Compound	Space group	Theory	Result
La7Pd3	P63mc	r2SCAN meta-GGA	plasma frequency 1.80 eV; RMS Fermi velocity 1.96 ×10⁵ m/s; λ × ρ<sub>0</sub> 31.9 ×10⁻¹⁶ Ω m²; minimum plasma energy ħω_p 1.60 eV; max. plasma freq. 2.13 eV; ρ<sub>0λ</sub> along the best axis 22.5 ×10⁻¹⁶ Ω m²
TiCrB<sub>4</sub>	No. 191	r2SCAN meta-GGA	plasma frequency 3.69 eV; RMS Fermi velocity 3.87 ×10⁵ m/s; λ × ρ<sub>0</sub> 15.0 ×10⁻¹⁶ Ω m²; minimum plasma energy ħω_p 3.61 eV; max. plasma freq. 3.84 eV; ρ<sub>0λ</sub> along the best axis 13.3 ×10⁻¹⁶ Ω m²
ZrFeNiSi2	I-4m2	r2SCAN meta-GGA	plasma frequency 3.60 eV; RMS Fermi velocity 3.87 ×10⁵ m/s; λ × ρ<sub>0</sub> 15.6 ×10⁻¹⁶ Ω m²; minimum plasma energy ħω_p 3.07 eV; max. plasma freq. 4.47 eV; ρ<sub>0λ</sub> along the best axis 10.8 ×10⁻¹⁶ Ω m²
La3Pt5Zn6	Pmmn	r2SCAN meta-GGA	plasma frequency 3.40 eV; RMS Fermi velocity 4.01 ×10⁵ m/s; λ × ρ<sub>0</sub> 18.7 ×10⁻¹⁶ Ω m²; minimum plasma energy ħω_p 2.08 eV; max. plasma freq. 4.56 eV; ρ<sub>0λ</sub> along the best axis 10.7 ×10⁻¹⁶ Ω m²
Ta<sub>2</sub>Mo	No. 63	r2SCAN meta-GGA	plasma frequency 6.51 eV; RMS Fermi velocity 6.08 ×10⁵ m/s; λ × ρ<sub>0</sub> 7.51 ×10⁻¹⁶ Ω m²; minimum plasma energy ħω_p 5.31 eV; max. plasma freq. 7.59 eV; ρ<sub>0λ</sub> along the best axis 5.57 ×10⁻¹⁶ Ω m²
ScHf<sub>5</sub>Ru<sub>4</sub>	No. 123	r2SCAN meta-GGA	plasma frequency 2.38 eV; RMS Fermi velocity 3.60 ×10⁵ m/s; λ × ρ<sub>0</sub> 34.7 ×10⁻¹⁶ Ω m²; minimum plasma energy ħω_p 1.44 eV; max. plasma freq. 2.73 eV; ρ<sub>0λ</sub> along the best axis 27.3 ×10⁻¹⁶ Ω m²
NiV<sub>2</sub>S<sub>5</sub>	No. 63	r²SCAN+rVV10	plasma frequency 0.53 eV; RMS Fermi velocity 1.35 ×10⁵ m/s; λ × ρ<sub>0</sub> 272 ×10⁻¹⁶ Ω m²; minimum plasma energy ħω_p 0.21 eV; max. plasma freq. 0.74 eV; ρ<sub>0λ</sub> along the best axis 146 ×10⁻¹⁶ Ω m²
CaPd<sub>4</sub>Si<sub>4</sub>	No. 137	r2SCAN meta-GGA	plasma frequency 3.86 eV; RMS Fermi velocity 5.54 ×10⁵ m/s; λ × ρ<sub>0</sub> 19.8 ×10⁻¹⁶ Ω m²; minimum plasma energy ħω_p 3.70 eV; max. plasma freq. 4.18 eV; ρ<sub>0λ</sub> along the best axis 17.5 ×10⁻¹⁶ Ω m²
NiGe2P3	Imm2	r2SCAN meta-GGA	plasma frequency 3.26 eV; RMS Fermi velocity 5.42 ×10⁵ m/s; λ × ρ<sub>0</sub> 26.8 ×10⁻¹⁶ Ω m²; minimum plasma energy ħω_p 2.80 eV; max. plasma freq. 3.90 eV; ρ<sub>0λ</sub> along the best axis 18.3 ×10⁻¹⁶ Ω m²
La<sub>2</sub>Au<sub>3</sub>Al<sub>4</sub>Sn	No. 115	r2SCAN meta-GGA	plasma frequency 4.31 eV; RMS Fermi velocity 6.80 ×10⁵ m/s; λ × ρ<sub>0</sub> 18.7 ×10⁻¹⁶ Ω m²; minimum plasma energy ħω_p 2.70 eV; max. plasma freq. 4.93 eV; ρ<sub>0λ</sub> along the best axis 14.7 ×10⁻¹⁶ Ω m²
Sc4Ag3In	R-3m	r2SCAN meta-GGA	plasma frequency 4.44 eV; RMS Fermi velocity 4.59 ×10⁵ m/s; λ × ρ<sub>0</sub> 11.8 ×10⁻¹⁶ Ω m²; minimum plasma energy ħω_p 4.29 eV; max. plasma freq. 4.51 eV; ρ<sub>0λ</sub> along the best axis 11.3 ×10⁻¹⁶ Ω m²
Sr<sub>2</sub>PdGe	No. 38	r2SCAN meta-GGA	plasma frequency 2.81 eV; RMS Fermi velocity 4.14 ×10⁵ m/s; λ × ρ<sub>0</sub> 29.5 ×10⁻¹⁶ Ω m²; minimum plasma energy ħω_p 1.33 eV; max. plasma freq. 4.32 eV; ρ<sub>0λ</sub> along the best axis 14.6 ×10⁻¹⁶ Ω m²
Zr<sub>2</sub>Fe<sub>21</sub>B<sub>6</sub>	No. 225	r2SCAN meta-GGA	plasma frequency 2.54 eV; RMS Fermi velocity 2.33 ×10⁵ m/s; λ × ρ<sub>0</sub> 23.2 ×10⁻¹⁶ Ω m²; current spin polarization 58 %
CaNi<sub>2</sub>Zn<sub>3</sub>	No. 191	r2SCAN meta-GGA	plasma frequency 5.51 eV; RMS Fermi velocity 6.21 ×10⁵ m/s; λ × ρ<sub>0</sub> 10.8 ×10⁻¹⁶ Ω m²; minimum plasma energy ħω_p 4.48 eV; max. plasma freq. 7.14 eV; ρ<sub>0λ</sub> along the best axis 7.33 ×10⁻¹⁶ Ω m²
ScTa<sub>2</sub>Ru<sub>2</sub>	No. 63	r2SCAN meta-GGA	plasma frequency 3.42 eV; RMS Fermi velocity 4.61 ×10⁵ m/s; λ × ρ<sub>0</sub> 21.4 ×10⁻¹⁶ Ω m²; minimum plasma energy ħω_p 2.54 eV; max. plasma freq. 4.10 eV; ρ<sub>0λ</sub> along the best axis 15.9 ×10⁻¹⁶ Ω m²
FeRu2Ir6	C2/m	r2SCAN meta-GGA	plasma frequency 3.61 eV; RMS Fermi velocity 2.79 ×10⁵ m/s; λ × ρ<sub>0</sub> 11.7 ×10⁻¹⁶ Ω m²; minimum plasma energy ħω_p 3.18 eV; max. plasma freq. 4.02 eV; ρ<sub>0λ</sub> along the best axis 9.55 ×10⁻¹⁶ Ω m²